DFT results

formula & space group & case & method & remark & result & experiment \\
\hline
SrAl$_{2}$O$_{4}$ & #97 & - & DFT-r2SCAN & - & calculated density 3.54 g/cc; energy relative to competing phases 241 meV/atom; cohesive energy E$_{c}$ 5.99 eV/atom & - \\
CaPtH5 & Immm & - & DFT-r2SCAN & - & formation energy per atom -0.51 eV/atom & - \\
KF & Fm-3m & at 10 GPa & GW (G0W0@PBE) & - & calculated energy gap 10.93 eV & KF (Fm-3m) at ambient pressure: band gap 10.5 eV \\
CaAl$_{6}$ & #221 & - & MACE-MPA-0 (machine-learned potential) & without LO-TO splitting & highest optical phonon frequency at Γ 438 cm^-1 & - \\
Cs2AgPCl6 & Fm-3m & - & PBE0@PBE & - & calculated energy gap 2.50 eV & - \\
CaAl$_{2}$Si$_{2}$ & #164 & - & DFT-r2SCAN & - & formation energy per atom -0.36 eV/atom & - \\
tetragonal SrTiO3 & I4/mcm & (100) surface, 5.4 Å film & DFT-PBE & doubtful: it includes the strain energy of another functional's geometry & surface energy γ 0.91 J/m² & - \\
Cs2AgCrCl6 & Fm-3m & - & r²SCAN+rVV10 & - & volume 26.1 Å3/atom & - \\
Cd$_{2}$AsCl & #160 & +2.4% equibiaxial strain in (0001) & DFT-PBEsol & - & E$_{strained}$ − E$_{unstrained}$ 8.648 meV/atom; mean in-plane stress σ$_{∥}$ (positive = tensile) 2.030 GPa & - \\
Cs$_{2}$InBiH$_{2}$ & #44 & gap: own, wavelength: 589, thickness: 500 & DFT-r2SCAN & - & birefringence at 589 nm 1.342 & - \\
antiperovskite Sc3AlC & Pm-3m & - & DFT-PBEsol & - & volume 17.9 Å3/atom & - \\
EuSbS2F & P4/nmm & - & r²SCAN+rVV10 & the magnetic order is undecided & largest atom-resolved magnetic moment 6.55 μB; net magnetization 0.76 T; absolute spin polarisation at the Fermi level 79 %; min(E$_{non}$-FM) − E$_{FM}$ 0.0 meV per magnetic atom & - \\
Hf$_{2}$TiC$_{2}$N & #156 & - & DFT-PBEsol & without LO-TO splitting & highest optical phonon frequency at Γ 668 cm^-1 & - \\
ZrAs & #194 & - & a learned potential, quasi-harmonic to first order, on a structure that the potential relaxed and DFT didn't & - & MLIP-predicted c-axis CTE at 300 K 7.4 10⁻⁶/K & - \\
delafossite CuGaO$_{2}$ & - & +3.6% strain applied along the [0001] axis & PET-OMat-S+D3(BJ) (machine-learned potential) & - & E$_{strained}$ − E$_{unstrained}$ 17.69 meV/atom; uniaxial tensile stress (negative in compression) 14.04 GPa & - \\
GaSe containing 10^19 Mg atoms/cm³, grown at 650 °C and anion richness 1 (0 = anion-poor, 1 = anion-rich) & - & - & VASP (PBEsol) & - & log₁₀ of the free-hole density n$_{h}$ in cm⁻³ 18.68; log10 of the number of compensating elementary charges per cm³ 18.29 & - \\